Calculated properties

Task: estimate the DFT-r2SCAN result for Mg2Pd9As in P4/mmm.
Answer: E_above_hull 86 meV/atom, cohesive energy (E$_{coh}$) 3.98 eV/atom, density of states at the Fermi energy 0.78 per eV per atom, γ$_{band}$ 22.2 mJ/(mol K²) and density ρ 9.89 g/cm3

Task: estimate the DFT-r2SCAN result for CrFe$_{2}$Rh$_{9}$ in No. 123.
Answer: E_above_hull 9 meV/atom, cohesive energy (E$_{coh}$) 5.27 eV/atom, density of states at the Fermi energy 0.82 per eV per atom, γ$_{band}$ 23.3 mJ/(mol K²) and density ρ 11.17 g/cm3

Task: estimate the DFT-r2SCAN result for Ag$_{5}$InGa$_{2}$ in No. 71.
Answer: E_above_hull 56 meV/atom, cohesive energy (E$_{coh}$) 2.78 eV/atom, density of states at the Fermi energy 0.29 per eV per atom, γ$_{band}$ 5.44 mJ/(mol K²) and density ρ 9.21 g/cm3

Q: What does DFT-r2SCAN give for Sc$_{4}$O$_{5}$ in No. 87?
A: The E_above_hull is 89 meV/atom, the cohesive energy (E$_{coh}$) is 6.85 eV/atom, the density of states at the Fermi energy is 0.33 per eV per atom, the γ$_{band}$ is 6.93 mJ/(mol K²) and the density ρ is 4.13 g/cm3.